Computed values

Ta-terminated tungsten carbide-type TaN(101̄2) with a CuAu(101) overlayer; r2SCAN+rVV10; work of separation 3.53 J/m²; work of adhesion (at most twice the metal's surface energy) 2.81 J/m²; contact angle 0 degrees; spacing 1.85 Å
BaSi2-type barium digermanide, 300 K; r2SCAN meta-GGA; lattice thermal conductivity 1.0 W/(m K); isotopically pure lattice thermal conductivity 1.1 W/(m K); lattice thermal conductivity in 100 nm grains 0.82 W/(m K); lattice thermal diffusivity 0.80 mm²/s; isochoric heat capacity 1.31 MJ/(m³ K); heat capacity weighted anharmonic linewidth percent of frequency 2.0
Ta8Ir in I4/mmm; r2SCAN meta-GGA; density of states within about 0.2 eV of the Fermi level 0.852 states/eV per atom
Rb2TeI4Br2 in C2/m; r2SCAN+rVV10 shifted to the HSE06 gap; refractive index at long wavelengths 2.42; electronic permittivity 5.86; refractive index at 589 nm 2.91; birefringence at long wavelengths 0.284; birefringence at 589 nm 0.698; onset of direct absorption at 1 per μm 2.36 eV
V2Sb(PO4)3 in C2/c; r2SCAN+U; electron mass (at 20° from [101]) 4.0 m_e; electron mass (along b) 19 m_e; electron mass (at 14° from [10−1]) 20 m_e
hexagonal Co₆GaP₂ in P6̄2m; r2SCAN meta-GGA; volume 11 Å³/atom
orthorhombic iridium monosilicide, neutral V_Ir, Ir-rich conditions; r2SCAN meta-GGA; unrelaxed formation energy 2.31 eV; change of net moment 0.0 μB
rhombohedral scandium(III) selenide in R3̄; r2SCAN meta-GGA; mean electron mass 1.30 m_e
CrFeIr6 in P4/mmm; r2SCAN + spin-orbit coupling; spin magnetisation 0.24 T
monoclinic CaAcAlS₄ in P2₁/m; r2SCAN meta-GGA; nearest neighbours (Al–S) 2.20 Å; nearest neighbours (Ca–S) 2.85 Å; nearest neighbours (Ac–S) 2.90 Å
orthorhombic LaZrCu₁₀ in Pmmm; r2SCAN meta-GGA; field gradient Vzz (La) 10.7 ×10²¹ V/m²; field gradient's asymmetry (La) 0.21; quadrupole coupling size (La) 53.1 MHz; highest NQR line (La) 11.3 MHz; field gradient Vzz (Zr) 6.00 ×10²¹ V/m²; field gradient's asymmetry (Zr) 0.47
trigonal TiTa₃Co₈ in P3m1; DFT (PBEsol); theoretical band gap 0.0 eV
orthorhombic Ce₂MnN₃ in Immm; r2SCAN meta-GGA; density 7.60 g/cm³; energy above competing phases -108 meV/atom; cohesive energy 5.74 eV/atom; states at Fermi level 0.70 per eV per atom
CuAu-type copper indium sulfide; PET-OMAD-S (machine-learned potential); elastic constant C44 32.19 GPa; Poisson's ratio (Hill average) 0.355; longitudinal speed of sound in a polycrystal 4.638 km/s; transverse speed of sound in a polycrystal 2.201 km/s; elastic Debye temperature 268.2 K; vs observed: CuInS2 (chalcopyrite, I-42d): Debye temperature 264 K
cristobalite-type boron phosphate in I4̄, F_O, at the defect's most favorable μ limit; r2SCAN with HSE06 band edges; formation energy with Fermi level in mid gap 1.60 eV
tetragonal BaCu₈P₄ in I4/m, (001) surface, top layer BaCu₈P₄, then BaCu₈P₄; r2SCAN meta-GGA; tensile surface stress averaged over directions 1.0 N/m
B2 FeCo in Pm-3m; OFR2; density 8.56 g/cm³; states at Fermi level 0.63 per eV per atom; vs observed: density 8.23 g/cm³ (wairauite, calculated from X-ray cell)
Ba2SrGa2 in P-3m1; r2SCAN meta-GGA; energy of formation -0.3 eV/atom
monoclinic Na₂TlInBr₄ in P2/m, uniaxial strain ε = +3% along [100]; HSE06 hybrid DFT; lattice constant a 7.921 Å; lattice constant b 4.406 Å; lattice constant c 7.914 Å; density 4.353 g/cm³; mean distance to the nearest neighbour 3.116 Å; shortest distance from Br to its first shell of neighbours 3.037 Å
klebelsbergite (Sb₄O₄(SO₄)(OH)₂); r2SCAN meta-GGA; energy above hull 0.0 meV/atom; cohesive energy 4.09 eV/atom; density 4.59 g/cm³; formation energy with spin-orbit coupling -1.360 eV/atom; vs observed: density 4.69 g/cm³ (klebelsbergite, calculated from X-ray cell)
rhombohedral ordered Mg₀.₅Cd₀.₅Te in R3m, Mg_Cd, at the defect's most favorable μ limit; r2SCAN+rVV10 with HSE06 band edges; formation energy with Fermi level at valence band top (charge 0) 0.01 eV
KIBr4 in I4/mcm; HSE06 hybrid DFT; theoretical least direct gap 2.63 eV; theoretical band gap with spin-orbit coupling 2.33 eV; theoretical least direct gap with spin-orbit coupling 2.37 eV
orthorhombic Ru₅Rh₇ in Cmmm; r2SCAN meta-GGA; theoretical band gap 0.0 eV
Tl2AgBr2Cl2 in Pmm2; r2SCAN+rVV10; mean Bader charge (Tl) 0.73 e; mean Bader charge (Ag) 0.68 e; mean Bader charge (Br) -0.47 e; mean Bader charge (Cl) -0.59 e